First-principles data

tetragonal BaGaAlSe4 (space group #125) by rVV10 -> unit-cell volume 413.4 Å³, number of atoms in the cell 14
orthorhombic Pd4AgGa (space group #65) by r²SCAN -> volume of the conventional unit cell (Z = 2) 181.2 Å³, volume per atom 15.10 Å³
CsRbLi2TiSe4 (space group P2) by GGA-PBEsol -> volume of the unit cell (9 atoms) 257.3 Å³
trigonal SrCuAtO6 (space group #149) by r2SCAN+U -> volume of the conventional unit cell (9 atoms) 129.3 Å³
triclinic W2Mo2Se7S (space group #1) by r2SCAN+rVV10 -> conventional cell volume 244.6 Å³, number of atoms in the cell 12
Zn3Se2Te (space group Imm2) by SevenNet-l3i5+D3(BJ) (machine-learned potential) -> volume of the unit cell 293.5 Å³, number of atoms in the cell 12, volume per atom 24.46 Å³
rhombohedral SrPdCl6 (space group #166) by r²SCAN -> unit cell volume (hexagonal axes, 24 atoms) 660.4 Å³, volume per atom 27.52 Å³
hexagonal MoO3 (molybdenum trioxide) (space group #173) by r²SCAN -> volume of the conventional unit cell 97.68 Å³, number of formula units Z 2
orthorhombic Li2NiF4 (lithium tetrafluoronickelate(II)) (space group #74) by r2SCAN+U -> volume of the unit cell (Z = 4) 283.1 Å³
rhombohedral Sc2In2GaN5 (space group #160) by GGA-PBEsol -> cell volume V (hexagonal axes, 30 atoms) 341.6 Å³
rhombohedral Li2HfMoO6 (space group #146) by r²SCAN -> unit cell volume (hexagonal axes, Z = 3) 318.0 Å³, volume per atom 10.60 Å³
cubic Ni4SnSiO8 (space group #216) by SevenNet-l3i5 (machine-learned potential) -> unit cell volume 585.9 Å³, number of atoms in the cell 56
orthorhombic TmRhB4 (space group #55) by r²SCAN -> unit cell volume 238.6 Å³, number of atoms in the cell 24
Sr4Ir2Pt2C3N (space group Fmmm) by r²SCAN -> unit cell volume 937.8 Å³, number of formula units Z 4
monoclinic ScOI (scandium oxyiodide) (space group #12) by r2SCAN+D3(BJ) -> volume of the conventional unit cell 535.3 Å³, number of atoms in the cell 24, volume per atom 22.30 Å³
monoclinic ScGeBO5 (space group #15) by r²SCAN -> cell volume 291.5 Å³, number of formula units Z 4